{"formula": "NaPt3Be2", "sg": "P4/mmm", "case": "spin-orbit: if heavy", "xc": "the Boltzmann equation for a metal (r²SCAN, scaled by Ziman's formula, with PBEsol's spin-orbit correction)", "phonon-limited resistivity at 77 K from the Ziman formula (r2SCAN, including any spin-orbit correction) [μΩ cm]": 0.99}
{"formula": "TaGeSi", "sg": "P3212", "xc": "the Boltzmann equation for a metal (r²SCAN, scaled by Ziman's formula, with PBEsol's spin-orbit correction)", "phonon-limited resistivity at 77 K from the Ziman formula (r2SCAN, including any spin-orbit correction) [μΩ cm]": 6.28}
{"formula": "Th4C3N", "sg": "R-3m", "case": "spin-orbit: if heavy", "xc": "the Boltzmann equation for a metal (r²SCAN, scaled by Ziman's formula, with PBEsol's spin-orbit correction)", "phonon-limited resistivity at 77 K from the Ziman formula (r2SCAN, including any spin-orbit correction) [μΩ cm]": 5.66}